{"formula": "pyrochlore Y2Ti2O7", "sg": "Fd-3m", "xc": "r2SCAN+rVV10", "total spin moment per formula unit [μB]": 0.00}
{"formula": "Na₅AlS₄", "sg": "P4̄2m", "xc": "HSE06", "net moment per formula unit [μB]": 0.00}
{"formula": "Li₃La₃Sb₄", "sg": "R3̄m", "xc": "r²SCAN", "total magnetization per formula unit [μ_B]": 0.00}
{"formula": "Eu2STe", "sg": "P4/mmm", "xc": "PW91", "remark": "another spin order may be lower", "magnetic moment [μB/formula unit]": 13.97}
{"formula": "La₃Fe₂Re₂O₁₂", "sg": "P1", "xc": "r²SCAN", "remark": "the magnetic order is undecided", "total magnetization per formula unit [μ_B]": 5.00}
{"formula": "CaY₃Fe", "sg": "Pm3̄m", "xc": "r²SCAN", "net magnetic moment [μB/formula unit]": 0.06}
{"formula": "KCuSe", "sg": "P63/mmc", "xc": "GGA-PBE", "total magnetic moment per formula unit [μB]": 0.00}
{"formula": "TiFe₂Al₅", "sg": "I4/mmm", "xc": "GGA-PBEsol", "remark": "doubtful: it relaxed to a cell whose proportions differ from the given one's by over 8%", "total magnetization per formula unit [μ_B]": 1.46}
{"formula": "SrMnF₆", "sg": "P312", "xc": "HSE06", "remark": "another spin order may be lower", "net magnetic moment [μB/formula unit]": 3.00}
{"formula": "tetragonal Rb₂TeBr₆", "xc": "r2SCAN+rVV10", "net magnetisation [μB per formula unit]": 0.00}
{"formula": "HfNbO3N", "sg": "P21", "xc": "HSE06", "net magnetic moment [μB/formula unit]": 0.00}
{"formula": "NbMoCo₃Al₃", "sg": "Pmm2", "xc": "MS-PBEl", "remark": "another spin order may be lower", "magnetic moment [μB/formula unit]": 4.30}